DFT results

* IrCo5Ag2 in Amm2, +1% uniaxial strain along [001]: DFT (LDA) theoretical energy gap 0.00 eV